Q: What does BEEF-vdW give for Al4PAs3 (space group C2/m, monoclinic)?
A: The cell volume per atom is 18.1 Å³ per atom.

Task: estimate the DFT-r2SCAN result for Sr2Au4Zn3Bi (space group P-4m2, tetragonal).
Answer: avg. Bader vol. (Sr) 19.6 Å3, avg. Bader vol. (Au) 28.0 Å3, avg. Bader vol. (Zn) 16.1 Å3 and avg. Bader vol. (Bi) 28.5 Å3

Task: estimate the r2SCAN+rVV10 result for BiGa2O5 (space group P-1, triclinic).
Answer: D_calc 7.68 g/cm3, ΔE vs. competing phases 122 meV per atom and cohesive energy 4.52 eV atom⁻¹

Task: estimate the DFT-PBEsol result for silver aluminum selenide (AgAlSe2) (space group P3m1, trigonal).
Answer: calculated energy band gap 0.89 eV
Measurements on AgAlSe2 (chalcopyrite, I-42d) find a band gap of 2.55 eV.

Q: What does DFT-HSE06 give for a F dopant on a Se site in AgZn2AlSe4 (space group I-42m, tetragonal)?
A: The transition level ε(+1/−1) measured from the VBM is 2.04 eV and the transition level ε(+1/−1) measured down from the CBM is 0.17 eV.

Task: estimate the DFT-r2SCAN result for MgRh2Ga (space group P4/mmm, tetragonal).
Answer: DOS at EF 0.27 per eV per atom

Q: What does DFT-HSE06 give for the (100) surface of Ba2MgTeO6 (space group Fm-3m, cubic) (MgTeO4-terminated, with O beneath, from the bulk band edges)?
A: The VBM depth below vacuum is 7.12 eV.

Task: estimate the r2SCAN+rVV10 result for CaMg2BiAs (space group P3m1, trigonal) (300 K).
Answer: frequency below which phonons contribute 50% of κL in 100 nm grains 52 cm⁻¹ and frequency below which phonons contribute 90% of κL in 100 nm grains 127 cm⁻¹